Calculated properties

formula & space group & method & remark & result \\
\hline
YSc$_2$In$_3$N$_6$ & Cm & DFT (PBEsol) & - & unit cell volume (Z = 2) 298.3 Å³; volume per atom 12.43 Å³ \\
CsBa$_2$Co$_2$F$_{11}$ & I-4m2 & r2SCAN+U & - & unit cell volume (Z = 2) 547.5 Å³ \\
Cd$_3$In$_2$ & P-3m1 & DFT (PBE) & - & unit cell volume (Z = 1) 134.2 Å³ \\
Si$_9$Ge$_3$N$_{16}$ & P1 & PET-OMat-S (machine-learned potential) & - & unit cell volume 312.7 Å³; number of formula units Z 1; volume per atom 11.17 Å³ \\
Fe$_2$Au$_6$Cu & C2/m & MACE-MPA-0 (machine-learned potential) & - & unit cell volume (18 atoms) 292.5 Å³ \\
Pb$_2$ZrTiO$_6$ & Pmm2 & DFT (PBE) & - & unit cell volume (10 atoms) 143.7 Å³ \\
KCo$_2$Se$_3$ & Cmcm & r2SCAN meta-GGA & - & unit cell volume 597.8 Å³; number of atoms in the cell 24; volume per atom 24.91 Å³ \\
C$_4$H$_6$Te$_2$ & Fdd2 & PBEsol+D3(BJ) & - & unit cell volume (96 atoms) 1302 Å³; volume per atom 13.57 Å³ \\
RbKTa2O6 & R3m & r2SCAN meta-GGA & - & unit cell volume (hexagonal axes, 30 atoms) 389.4 Å³ \\
MgZnGe$_2$O$_6$ & R3 & rigid-ion Morse (force field) & - & unit cell volume (hexagonal axes, 30 atoms) 294.8 Å³; volume per atom 9.826 Å³ \\
Mg3ZnO4 & Pm-3m & MACE-MPA-0 (machine-learned potential) & - & unit cell volume (8 atoms) 78.30 Å³; volume per atom 9.788 Å³ \\
K$_2$Tl$_{10}$U$_3$O$_{15}$ & Cm & DFT (PBEsol) & - & unit cell volume (60 atoms) 1154 Å³ \\
Ba2YZrO6 & C2/m & r2SCAN meta-GGA & - & unit cell volume (20 atoms) 318.0 Å³; volume per atom 15.90 Å³ \\
HfNb$_5$Ti$_4$Si$_6$ & Amm2 & SevenNet-l3i5 (machine-learned potential) & - & unit cell volume (32 atoms) 509.2 Å³ \\
Ba$_2$SnAs$_2$ & Immm & r2SCAN meta-GGA & - & unit cell volume (10 atoms) 309.3 Å³; volume per atom 30.93 Å³ \\
Ba$_2$Mg$_2$P$_2$O & I4/mmm & vdW-DF2 & - & unit cell volume 338.4 Å³; number of atoms in the cell 14 \\
ZnCdO$_2$ & P4/mmm & PET-OMat-S (machine-learned potential) & - & unit cell volume 48.62 Å³; number of formula units Z 1; volume per atom 12.15 Å³ \\
Sr$_2$HfGeO$_6$ & P6$_3$/mmc & r2SCAN+rVV10 & - & unit cell volume 510.8 Å³; number of formula units Z 4; volume per atom 12.77 Å³ \\
W$_2$Ru$_6$SiGe$_3$ & I4mm & r2SCAN meta-GGA & - & unit cell volume 329.9 Å³; number of atoms in the cell 24 \\
SrGeO2 & Pmmn & MACE-MPA-0 (machine-learned potential) & doubtful: it relaxed to a cell whose proportions differ from the given one's by over 8% & unit cell volume 171.3 Å³; number of atoms in the cell 8 \\
Ti3NbMoGa3 & P4mm & HSE06 hybrid DFT & - & unit cell volume 128.1 Å³; number of atoms in the cell 8 \\
CaIrO3 & Cmcm & revPBE+D3 & - & unit cell volume (Z = 4) 226.4 Å³; volume per atom 11.32 Å³ \\
Ti2VSi3 & Amm2 & PET-OMat-S (machine-learned potential) & - & unit cell volume 168.8 Å³; number of formula units Z 2 \\
InHfPSe$_6$ & P-1 & r2SCAN+rVV10 & - & unit cell volume 965.9 Å³; number of formula units Z 4; volume per atom 26.83 Å³ \\
Hg2SSe & P3m1 & DFT (PBEsol) & doubtful & unit cell volume 109.0 Å³; number of formula units Z 1; volume per atom 27.25 Å³ \\
In$_3$GaSbAs$_3$ & Amm2 & AM05 & - & unit cell volume 456.2 Å³; number of formula units Z 2 \\
V$_4$FeW$_3$ & Im-3m & PET-OMat-S (machine-learned potential) & - & unit cell volume (Z = 2) 224.4 Å³ \\
KCrP$_2$O$_7$ & C2 & DFT (PBEsol) & - & unit cell volume 328.5 Å³; number of atoms in the cell 22 \\
HgZn$_2$S$_3$ & P3m1 & Stillinger-Weber (force field) & - & unit cell volume 257.8 Å³; number of atoms in the cell 12 \\
SiPtO$_4$ & I4$_1$md & r2SCAN+rVV10 & - & unit cell volume 223.1 Å³; number of formula units Z 4 \\
Hg2ZnTe3 & Imm2 & DFT-LDA & - & unit cell volume (Z = 2) 378.8 Å³; volume per atom 31.57 Å³ \\
ZrZnAl$_2$ & Cmmm & PET-MAD-S 1.6 (machine-learned potential) & - & unit cell volume 133.2 Å³; number of atoms in the cell 8 \\